Computed values

When intermetallic Mn5Ni7 (No. 65) is calculated with MACE-MPA-0 (machine-learned potential), the volume of the conventional unit cell is 276.8 Å³, the number of formula units Z is 2 and the volume per atom is 11.53 Å³. We ran r2SCAN+rVV10 on Zr8TiNbZn2Sb4 (No. 5) and found that its volume of the conventional unit cell is 665.9 Å³ and its number of formula units Z is 2. When CuCrF8 (Cmcm) is calculated with r2SCAN+U+rVV10, the volume of the conventional unit cell (Z = 8) is 1013 Å³. When yttrium zinc thallium carbide (YZnTlC2) (No. 115) is calculated with rev-vdW-DF2, the volume of the conventional unit cell (5 atoms) is 94.41 Å³. We ran r2SCAN on Co2RhS4 (Imma) and found that its volume of the conventional unit cell (Z = 4) is 448.8 Å³. When Hg4Se3S (Cm) is calculated with LDA, the volume of the conventional unit cell is 436.3 Å³, the number of atoms in the cell is 16 and the volume per atom is 27.27 Å³. When beryllium cadmium mercury selenide (BeCd2HgSe4) (No. 6) is calculated with PET-OMAD-S (machine-learned potential), the volume of the conventional unit cell (8 atoms) is 200.1 Å³. We ran PBEsol on zinc iridium fluoride (ZnIrF6) (No. 148) and found that its volume of the conventional unit cell (hexagonal axes) is 301.8 Å³ and its number of formula units Z is 3. We ran GFN1-xTB (tight binding) on niobium molybdenum selenide (NbMoSe4) (No. 187) (remark: doubtful: it relaxed to a cell whose proportions differ from the given one's by over 8%) and found that its volume of the conventional unit cell (6 atoms) is 112.7 Å³. When RbPS3 (Immm) is calculated with r2SCAN, the volume of the conventional unit cell is 564.6 Å³ and the number of atoms in the cell is 20. When InGa3Sb3As (No. 156) is calculated with r2SCAN+rVV10, the volume of the conventional unit cell is 226.8 Å³ and the number of formula units Z is 1. When BiCuO(AsO4) (No. 2) is calculated with r2SCAN+U, the volume of the conventional unit cell is 219.0 Å³, the number of atoms in the cell is 16 and the volume per atom is 13.69 Å³. We ran LDA on intermetallic NbCoCuAl (No. 216) and found that its volume of the conventional unit cell is 204.7 Å³ and its number of formula units Z is 4. We ran PET-OMAD-S (machine-learned potential) on titanium vanadium tantalum carbide (Ti2VTa2C5) (No. 166) and found that its volume of the conventional unit cell (hexagonal axes, Z = 3) is 302.3 Å³. When cubic perovskite CaHfO3 is calculated with SevenNet-l3i5 (machine-learned potential), the volume of the conventional unit cell is 69.13 Å³, the number of formula units Z is 1 and the volume per atom is 13.83 Å³. We ran RPBE on Mg7Si4O14(OH)2 (No. 5) and found that its volume of the conventional unit cell (58 atoms) is 577.7 Å³ and its volume per atom is 9.960 Å³. We ran PBEsol on Ga2CrTeO8 (No. 65) (remark: doubtful: the cell isn't fully relaxed) and found that its volume of the conventional unit cell (24 atoms) is 246.1 Å³. When potassium scandium vanadium fluoride (KScV2F10) (No. 51) is calculated with PBE+U, the volume of the conventional unit cell is 383.6 Å³ and the number of atoms in the cell is 28. When Ag2Mo2O7 (P-1) is calculated with B3LYP (remark: it relaxed far from the starting structure), the volume of the conventional unit cell is 339.2 Å³ and the number of formula units Z is 2. We ran HSE06 on Ba3(AsO4)2 (No. 166) and found that its volume of the conventional unit cell (hexagonal axes) is 619.7 Å³, its number of atoms in the cell is 39 and its volume per atom is 15.89 Å³. When intermetallic Pt2Ga2Pb (No. 194) is calculated with r2SCAN, the volume of the conventional unit cell (10 atoms) is 194.1 Å³. We ran r2SCAN+rVV10 on Cd4AlPTe4 (No. 4) and found that its volume of the conventional unit cell (Z = 2) is 621.2 Å³. When titanium bismuth hydride (Ti4Bi2H) (No. 139) is calculated with r2SCAN+rVV10, the volume of the conventional unit cell is 243.3 Å³ and the number of atoms in the cell is 14. We ran r2SCAN on intermetallic V7W6 (No. 166) and found that its volume of the conventional unit cell (hexagonal axes) is 565.1 Å³ and its number of formula units Z is 3. When Te2Se (No. 186) is calculated with MACE-MPA-0+D3(BJ) (machine-learned potential) (remark: doubtful: it relaxed to a cell whose proportions differ from the given one's by over 8%), the volume of the conventional unit cell (Z = 2) is 171.7 Å³ and the volume per atom is 28.62 Å³. When Y8HfN11 (Cmm2) is calculated with r2SCAN, the volume of the conventional unit cell (Z = 2) is 579.2 Å³. We ran PBE0 on pyrite-type RuO2 and found that its volume of the conventional unit cell is 114.0 Å³, its number of atoms in the cell is 12 and its volume per atom is 9.500 Å³. When Hf6CuTeSe (No. 174) is calculated with SevenNet-l3i5 (machine-learned potential), the volume of the conventional unit cell (9 atoms) is 181.2 Å³. We ran r2SCAN on lithium platinum indium oxide (Li3PtIn3O8) (No. 166) and found that its volume of the conventional unit cell (hexagonal axes) is 513.0 Å³ and its number of atoms in the cell is 45. We ran r2SCAN+rVV10 on intermetallic Ag7Au (No. 12) and found that its volume of the conventional unit cell (Z = 2) is 271.4 Å³. When Cd8S2O3SeTe2 (No. 25) is calculated with SevenNet-0 (machine-learned potential) (remark: doubtful: it relaxed to a cell whose proportions differ from the given one's by over 8%), the volume of the conventional unit cell (Z = 1) is 399.2 Å³. When niobium indium boride (Nb2InB2) (No. 65) is calculated with r2SCAN+SOC, the volume of the conventional unit cell is 138.1 Å³ and the number of atoms in the cell is 10.